Computed values

Q: What does r²SCAN give for NiZrTe2 (P3m1, No. 156)?
A: The net magnetic moment is 0.00 μB/formula unit.

Task: estimate the r2SCAN+rVV10 result for Al4SbAs3 (P-43m, No. 215).
Answer: net magnetic moment 0.00 μB/formula unit

Q: What does LDA+SOC give for MnAg2AuS4 (I-42m, No. 121) (remark: another spin order may be lower)?
A: The net magnetic moment is 2.03 μB/formula unit.

Task: estimate the r2SCAN+U result for Ba3Cr2O8 (C2).
Answer: net magnetic moment 2.00 μB/formula unit

Q: What does r2SCAN+U+rVV10 give for Cs2NaLuAl2V8Si14O46 (P2, No. 3)?
A: The net magnetic moment is 0.00 μB/formula unit.

Task: estimate the PBE result for Mg7FeRh3Cu3 (P63/mmc, No. 194) (remark: another spin order may be lower).
Answer: net magnetic moment 2.21 μB/formula unit

Q: What does r2SCAN+rVV10 give for CsNaSe (P4/nmm, No. 129)?
A: The net magnetic moment is 0.00 μB/formula unit.

Task: estimate the r²SCAN result for Ba2SrV2O7 (I4/mmm, No. 139).
Answer: net magnetic moment 0.00 μB/formula unit